First-principles data

r2SCAN+rVV10 predicts that In6Al6SbAs11 (P1) has a unit-cell volume (48 atoms) of 1233 Å³ and a volume per atom of 25.69 Å³.